When BiTa2 (P4/nmm) is calculated with rev-vdW-DF2, the unit cell volume is 135.1 Å³, the number of atoms in the cell is 6 and the volume per atom is 22.51 Å³.